Cd2SeTe (R-3m) by r²SCAN → unit cell volume (hexagonal axes) 306.2 Å³, number of atoms in the cell 12
SrPtMg2Si (I4mm) by GGA-PBEsol → unit cell volume (10 atoms) 217.7 Å³
NaBCl4 (Cmcm) by PET-MAD-S 1.6 (machine-learned potential) → unit cell volume (24 atoms) 574.0 Å³
SrCa2In4O9 (R32) by HSE → unit cell volume (hexagonal axes, 48 atoms) 675.3 Å³
Be4SeS3 (I-42m) by HSE → unit cell volume 239.0 Å³, number of formula units Z 2, volume per atom 14.94 Å³
LaB3O6 (lanthanum metaborate) (R3) by HSEsol → unit cell volume (hexagonal axes) 254.7 Å³, number of atoms in the cell 30, volume per atom 8.490 Å³
Ti3O5 (trititanium pentaoxide) (C2/m) by GGA-PBEsol → unit cell volume (32 atoms) 340.2 Å³
spinel ZnGa2O4 (Fd-3m) by BEEF-vdW → unit cell volume (Z = 8) 609.9 Å³
MgAg4Al3 (Im-3m) by r²SCAN → unit cell volume 262.9 Å³, number of atoms in the cell 16
Y2AuIr (Fm-3m) by r²SCAN → unit cell volume 342.2 Å³, number of atoms in the cell 16
In2AlGaS4 (Cm) by r²SCAN → unit cell volume 384.1 Å³, number of atoms in the cell 16
LuCI (P2_1/c) by r²SCAN+rVV10 → unit cell volume (Z = 4) 280.6 Å³
BaCaTiO4 (I4mm) by SevenNet-l3i5 (machine-learned potential) → unit cell volume (Z = 2) 201.1 Å³, volume per atom 14.37 Å³
Nb2PtAl3 (R-3m) by HSEsol+SOC → unit cell volume (hexagonal axes, Z = 3) 274.7 Å³
AlSe (aluminium monoselenide) (Cm) by LDA → unit cell volume (Z = 4) 194.9 Å³
CuSO4 (cupric sulfate) (Pnma) by r²SCAN+D3 → unit cell volume 268.6 Å³, number of formula units Z 4
ScInF6 (R-3) by r²SCAN+U → unit cell volume (hexagonal axes) 365.5 Å³, number of formula units Z 3
Magnéli phase V5O9 (P-1) by LAK → unit cell volume 288.7 Å³, number of formula units Z 2, volume per atom 10.31 Å³
AlB3N4 (Imm2) by PBE+D3(BJ) → unit cell volume (16 atoms) 165.0 Å³
Sc3RhNi2Ge3 (Amm2) by GGA-PBEsol → unit cell volume 276.1 Å³, number of atoms in the cell 18
AgCoSbTe3 (P2_1) by r²SCAN+rVV10 → unit cell volume (Z = 2) 283.3 Å³
Cs3RbK2Sb2 (P3m1) by GGA-PBEsol → unit cell volume 381.8 Å³, number of atoms in the cell 8
BaSnI (P-3m1) by r²SCAN+rVV10 → unit cell volume 253.6 Å³, number of formula units Z 2
Sr2PtCu (R3m) by MACE-MPA-0 (machine-learned potential) → unit cell volume (hexagonal axes, Z = 3) 389.9 Å³, volume per atom 32.49 Å³
monoclinic lithium metatitanate by r²SCAN → unit cell volume (48 atoms) 421.9 Å³
RbPb2Br5 (I4/mcm) by RPBE → unit cell volume 1289 Å³, number of formula units Z 4
HfZrZn4 (Immm) by PET-OMAD-S (machine-learned potential) → unit cell volume 195.6 Å³, number of atoms in the cell 12
ZnSiO3 (zinc metasilicate) (R3c) by MACE-MPA-0+D3(BJ) (machine-learned potential) → unit cell volume (hexagonal axes, Z = 6) 256.6 Å³
Ag2SbS3 (Imm2) by HSE (remark: doubtful: it relaxed to a cell whose proportions differ from the given one's by over 8%) → unit cell volume 298.6 Å³, number of formula units Z 2, volume per atom 24.88 Å³
Pb3MgNb2O9 (lead magnoniobate) (P-3m1) by SevenNet-l3i5 (machine-learned potential) → unit cell volume 206.3 Å³, number of atoms in the cell 15
MgZn3SeTe3 (Cm) by r²SCAN → unit cell volume (16 atoms) 451.7 Å³
CaSn2S3 (I4/mmm) by rev-vdW-DF2 → unit cell volume (Z = 2) 299.5 Å³